Task: estimate the r2SCAN+rVV10 result for amorphous (In2O3)0.481(GeO2)0.326(HfO2)0.193 (remark: a learned potential made the glass).
Answer: harmonic cV at 500 K 0.426 kJ/(kg K) and harmonic cV at 600 K 0.439 kJ/(kg K)